DFT results

demicheleite-(Cl) (BiSCl), calculated at 300 K by r2SCAN+rVV10 -> median free path ℓ of the phonons that carry heat 14 nm, thermal-conductivity-weighted median phonon group velocity 1.5 km s⁻¹, thermal-conductivity-weighted median phonon lifetime 10 ps
KErO2 (R-3m), calculated at 600 K by DFT (r2SCAN) -> median free path ℓ of the phonons that carry heat 15 nm, thermal-conductivity-weighted median phonon group velocity 3.0 km s⁻¹, thermal-conductivity-weighted median phonon lifetime 4.2 ps
MnGaIrO6 (C2/c), calculated at 600 K by r2SCAN+U -> median free path ℓ of the phonons that carry heat 23 nm, thermal-conductivity-weighted median phonon group velocity 3.1 km s⁻¹, thermal-conductivity-weighted median phonon lifetime 6.6 ps
MgSiF6 (R-3), calculated at 600 K by DFT (r2SCAN) -> median free path ℓ of the phonons that carry heat 9.5 nm, thermal-conductivity-weighted median phonon group velocity 3.2 km s⁻¹, thermal-conductivity-weighted median phonon lifetime 2.8 ps
La4N2Te3 (C2/m), at 300 K by r2SCAN+rVV10 -> median free path ℓ of the phonons that carry heat 12 nm, thermal-conductivity-weighted median phonon group velocity 1.6 km s⁻¹, thermal-conductivity-weighted median phonon lifetime 8.5 ps